DFT results

| Formula | Symmetry | Functional | Result |
|---|---|---|---|
| ErCrTeO6 | P-31c, no. 163 | r²SCAN+U | electron density of states mass 0.82 m_e; effective density of conduction states at 300 K 1.9e+19 per cm³; distance to the next conduction band of its spin 0.05 eV; hole mass 4.4 m_e; hole density of states mass 5.4 m_e; effective density of valence states at 300 K 3.1e+20 per cm³ |
| RbCrSe2 | R-3m, no. 166 | r²SCAN+rVV10 | electron density of states mass 0.99 m_e; effective density of conduction states at 300 K 2.5e+19 per cm³; distance to the next conduction band of its spin 0.76 eV; distance to the conduction bottom of the other spin 0.61 eV; hole mass 2.0 m_e; hole density of states mass 2.3 m_e |
| Na2MnSe2S | C2/m, no. 12 | r²SCAN | electron density of states mass 4.0 m_e; effective density of conduction states at 300 K 2e+20 per cm³; distance to the next conduction band of its spin 0.00 eV; hole mass 0.95 m_e; hole density of states mass 1.3 m_e; effective density of valence states at 300 K 3.9e+19 per cm³ |
| copper metaphosphate (CuP2O6) | C2/c, no. 15 | r²SCAN | electron density of states mass 27 m_e; effective density of conduction states at 300 K 3.5e+21 per cm³; distance to the next conduction band of its spin 3.05 eV; hole mass 11 m_e; hole density of states mass 15 m_e; effective density of valence states at 300 K 1.5e+21 per cm³ |
| Ag3SnP7 | P21/m | r²SCAN | electron density of states mass 0.79 m_e; effective density of conduction states at 300 K 1.8e+19 per cm³; distance to the next conduction band 0.38 eV; hole mass 0.66 m_e; hole density of states mass 1.2 m_e; effective density of valence states at 300 K 3.2e+19 per cm³ |
| Li2InAlF6 | Imm2, no. 44 | r²SCAN | electron density of states mass 1.8 m_e; effective density of conduction states at 300 K 5.9e+19 per cm³; distance to the next conduction band 1.71 eV; hole mass 2.1 m_e; hole density of states mass 8.1 m_e; effective density of valence states at 300 K 5.8e+20 per cm³ |
| BaSrCdSbP | Cmc21, no. 36 | r²SCAN+rVV10 | electron density of states mass 0.22 m_e; effective density of conduction states at 300 K 2.6e+18 per cm³; distance to the next conduction band 0.44 eV; hole mass 0.44 m_e; hole density of states mass 0.62 m_e; effective density of valence states at 300 K 1.2e+19 per cm³ |
| TlEuBr3 | Cmcm, no. 63 | r²SCAN+rVV10 | electron density of states mass 0.30 m_e; effective density of conduction states at 300 K 4e+18 per cm³; distance to the next conduction band of its spin 0.57 eV; distance to the conduction bottom of the other spin 0.20 eV; hole mass 30 m_e; hole density of states mass 25 m_e |
| α-sulfur | Fddd, no. 70 | r²SCAN+rVV10 | electron density of states mass 2.7 m_e; effective density of conduction states at 300 K 1.1e+20 per cm³; distance to the next conduction band 0.00 eV; hole mass 1.5 m_e; hole density of states mass 1.7 m_e; effective density of valence states at 300 K 5.8e+19 per cm³ |
| RbCuCoCl4 | P21/m, no. 11 | r²SCAN+U+rVV10 | electron density of states mass 19 m_e; effective density of conduction states at 300 K 2.1e+21 per cm³; distance to the next conduction band of its spin 0.06 eV; hole mass 8.8 m_e; hole density of states mass 9.4 m_e; effective density of valence states at 300 K 7.2e+20 per cm³ |
| Ba2Ge2Se5 | Pnma, no. 62 | r²SCAN+rVV10 | electron density of states mass 1.7 m_e; effective density of conduction states at 300 K 5.6e+19 per cm³; distance to the next conduction band 0.00 eV; hole mass 1.6 m_e; hole density of states mass 3.6 m_e; effective density of valence states at 300 K 1.7e+20 per cm³ |
| Na2DyIO6 | P21/c, no. 14 | r²SCAN | electron density of states mass 0.91 m_e; effective density of conduction states at 300 K 2.2e+19 per cm³; distance to the next conduction band 0.00 eV |
| RbGaHfBr6 | P-31c | r²SCAN+rVV10 | electron density of states mass 19 m_e; effective density of conduction states at 300 K 2.1e+21 per cm³; distance to the next conduction band 0.00 eV; hole mass 11 m_e; hole density of states mass 18 m_e; effective density of valence states at 300 K 1.9e+21 per cm³ |
| BaMg2MnH8 | P42/mmc, no. 131 | r²SCAN | electron density of states mass 2.3 m_e; effective density of conduction states at 300 K 8.9e+19 per cm³; distance to the next conduction band of its spin 0.22 eV; hole mass 5.7 m_e; hole density of states mass 4.6 m_e; effective density of valence states at 300 K 2.4e+20 per cm³ |
| C11H12Cl2 | P-1, no. 2 | r²SCAN+rVV10 | electron density of states mass 4.1 m_e; effective density of conduction states at 300 K 2.1e+20 per cm³; distance to the next conduction band 0.09 eV; hole mass 2.9 m_e; hole density of states mass 3.9 m_e; effective density of valence states at 300 K 1.9e+20 per cm³ |
| SrGeSe2 | Pmc21, no. 26 | r²SCAN+rVV10 | electron density of states mass 0.48 m_e; effective density of conduction states at 300 K 8.4e+18 per cm³; distance to the next conduction band 0.36 eV; hole mass 0.57 m_e; hole density of states mass 1.1 m_e; effective density of valence states at 300 K 3.1e+19 per cm³ |
| Fr2PtP2 | Cmcm, no. 63 | r²SCAN+rVV10 | electron density of states mass 1.5 m_e; effective density of conduction states at 300 K 4.8e+19 per cm³; distance to the next conduction band 0.41 eV; hole mass 0.94 m_e; hole density of states mass 3.2 m_e; effective density of valence states at 300 K 1.4e+20 per cm³ |
| Rb4Nd3ErO8 | R-3m, no. 166 | r²SCAN | electron density of states mass 1.0 m_e; effective density of conduction states at 300 K 2.6e+19 per cm³; distance to the next conduction band 0.00 eV |
| KNaAg2Se2 | P-3m1, no. 164 | r²SCAN+rVV10 | electron density of states mass 0.11 m_e; effective density of conduction states at 300 K 9e+17 per cm³; distance to the next conduction band 0.88 eV; hole mass 0.44 m_e; hole density of states mass 1.0 m_e; effective density of valence states at 300 K 2.7e+19 per cm³ |
| Li4InTaO6 | C2 | r²SCAN | electron density of states mass 1.3 m_e; effective density of conduction states at 300 K 3.6e+19 per cm³; distance to the next conduction band 0.78 eV; hole mass 2.4 m_e; hole density of states mass 5.4 m_e; effective density of valence states at 300 K 3.1e+20 per cm³ |
| NaLuSiO4 | Pnma, no. 62 | r²SCAN | electron density of states mass 0.49 m_e; effective density of conduction states at 300 K 8.6e+18 per cm³; distance to the next conduction band 1.02 eV; hole mass 4.5 m_e; hole density of states mass 5.6 m_e; effective density of valence states at 300 K 3.4e+20 per cm³ |
| Fr2KYBr6 | Fm-3m, no. 225 | r²SCAN+rVV10 | electron density of states mass 4.1 m_e; effective density of conduction states at 300 K 2.1e+20 per cm³; distance to the next conduction band 0.00 eV; hole mass 2.3 m_e; hole density of states mass 8.5 m_e; effective density of valence states at 300 K 6.2e+20 per cm³ |
| InCmS3 | Pmc21 | r²SCAN | electron density of states mass 1.3 m_e; effective density of conduction states at 300 K 3.9e+19 per cm³; distance to the next conduction band of its spin 0.01 eV; hole mass 1.9 m_e; hole density of states mass 2.6 m_e; effective density of valence states at 300 K 1e+20 per cm³ |
| Rb3K2TlCl6 | C2/m, no. 12 | r²SCAN+rVV10 | electron density of states mass 1.4 m_e; effective density of conduction states at 300 K 4e+19 per cm³; distance to the next conduction band 0.45 eV; hole mass 6.1 m_e; hole density of states mass 9.9 m_e; effective density of valence states at 300 K 7.8e+20 per cm³ |
| KUSbO6 | Ima2, no. 46 | r²SCAN | electron density of states mass 23 m_e; effective density of conduction states at 300 K 2.7e+21 per cm³; distance to the next conduction band 0.00 eV; hole mass 2.5 m_e; hole density of states mass 5.0 m_e; effective density of valence states at 300 K 2.8e+20 per cm³ |
| Bi2FeF8 | C2/m, no. 12 | r²SCAN+U | electron density of states mass 1.8 m_e; effective density of conduction states at 300 K 6.3e+19 per cm³; distance to the next conduction band of its spin 0.29 eV; hole mass 35 m_e; hole density of states mass 20 m_e; effective density of valence states at 300 K 2.2e+21 per cm³ |
| TlCoVS3 | P21/m, no. 11 | r²SCAN | electron density of states mass 3.7 m_e; effective density of conduction states at 300 K 1.8e+20 per cm³; distance to the next conduction band of its spin 0.00 eV; hole mass 2.9 m_e; hole density of states mass 4.7 m_e; effective density of valence states at 300 K 2.6e+20 per cm³ |
| Li3Np2PuSe6 | C2/m, no. 12 | r²SCAN | electron density of states mass 9.1 m_e; effective density of conduction states at 300 K 6.9e+20 per cm³; distance to the next conduction band of its spin 0.01 eV; distance to the conduction bottom of the other spin 0.81 eV; hole mass 1.0 m_e; hole density of states mass 1.9 m_e |
| LaU2O6 | P21 | r²SCAN+U | electron density of states mass 6.9 m_e; effective density of conduction states at 300 K 4.5e+20 per cm³; distance to the next conduction band of its spin 0.01 eV; distance to the conduction bottom of the other spin 0.56 eV; hole mass 9.4 m_e; hole density of states mass 5.4 m_e |
| RbBiMo2O8 | P21/c | r²SCAN | electron density of states mass 5.8 m_e; effective density of conduction states at 300 K 3.5e+20 per cm³; distance to the next conduction band 0.00 eV; hole mass 2.9 m_e; hole density of states mass 5.4 m_e; effective density of valence states at 300 K 3.1e+20 per cm³ |
| Li2SiOS2 | Cmc21, no. 36 | r²SCAN | electron density of states mass 0.97 m_e; effective density of conduction states at 300 K 2.4e+19 per cm³; distance to the next conduction band 1.35 eV; hole mass 1.4 m_e; hole density of states mass 1.8 m_e; effective density of valence states at 300 K 6.2e+19 per cm³ |
| CsRb5ZnFeO5 | Cm, no. 8 | r²SCAN+U | electron density of states mass 0.47 m_e; effective density of conduction states at 300 K 8e+18 per cm³; distance to the next conduction band of its spin 0.80 eV; hole density of states mass 18 m_e; effective density of valence states at 300 K 2e+21 per cm³; distance to the next valence band of its spin 0.03 eV |